We ran PBEsol+DMFT on Nb2MoGe6 [C222] and found that its Sommerfeld constant is 7.164 mJ/(mol K²).

We ran PBEsol+DMFT on LaCoBC [Cc] and found that its Sommerfeld constant is 6.712 mJ/(mol K²).